DFT results

When V6C3N [R3] is calculated with PBEsol, the unit cell volume (hexagonal axes) is 296.9 Å³ and the number of formula units Z is 3.
We ran PBEsol on BaAlBO3F2 [P-62c] and found that its unit cell volume (Z = 2) is 191.1 Å³ and its volume per atom is 11.94 Å³.
When rock-salt ScN [Fm-3m] is calculated with PBE, the unit cell volume (Z = 4) is 91.50 Å³.
We ran optPBE-vdW on TiTeSe2S2 [P-1] and found that its unit cell volume is 297.4 Å³ and its number of formula units Z is 2.
When Rb3Li2MgF9 [P-3m1] is calculated with r²SCAN, the unit cell volume (Z = 1) is 206.4 Å³.
We ran PBEsol on thortveitite-type indium germanate [C2/m] and found that its unit cell volume is 286.3 Å³ and its number of formula units Z is 2.
We ran r²SCAN+SOC on Ag2ZnSiS2Te2 [Fmm2] and found that its unit cell volume (Z = 4) is 806.2 Å³ and its volume per atom is 25.20 Å³.
We ran PET-OMat-S (machine-learned potential) on MnFe3Ag2Al6 [I4mm] and found that its unit cell volume (Z = 2) is 327.0 Å³.
When rock-salt LaS [Fm-3m] is calculated with PW91, the unit cell volume (8 atoms) is 206.0 Å³.
We ran PBE on ZrMnSi [Pmc21] and found that its unit cell volume (12 atoms) is 187.1 Å³ and its volume per atom is 15.59 Å³.
When Ti2CN [P4/mmm] is calculated with LDA, the unit cell volume (4 atoms) is 37.41 Å³ and the volume per atom is 9.352 Å³.
We ran r²SCAN+rVV10 on Na3PaSe4 [I-43m] and found that its unit cell volume is 1642 Å³ and its number of atoms in the cell is 64.
When KMgSbBr2Cl4 [C2] is calculated with PBEsol, the unit cell volume (18 atoms) is 554.0 Å³.
When Mg3Sb2 (magnesium antimonide) [P-3m1] is calculated with PBEsol, the unit cell volume (Z = 1) is 131.0 Å³.
When SrCuSb [P63/mmc] is calculated with r²SCAN+D3(BJ)-ATM, the unit cell volume (Z = 2) is 153.9 Å³.
We ran r²SCAN on Zr6Pd2Ag [I4/mmm] and found that its unit cell volume (18 atoms) is 368.3 Å³.